DFT results

formula	symmetry	case	theory	result
rhombohedral CaPtH₂	R-3m, no. 166	-	GGA-PBEsol	lowest optical phonon frequency at Γ (imaginary shown as negative) 125.3 cm^-1
cubic AlIn₃P₄	P-43m, no. 215	-1% uniaxial deformation along [111]	r²SCAN	static dielectric constant 11.6
hexagonal Ni₃Ge	P6₃/mmc, no. 194	-	r²SCAN	size of the Ge NMR quadrupolar coupling CQ 11.1 MHz; highest nuclear quadrupole resonance frequency of germanium 1.85 MHz
trigonal MgZn₇O₈	P3m1, no. 156	-	r²SCAN	mn* parallel to the (001) plane 0.24 m_0; me* along c 0.24 m_0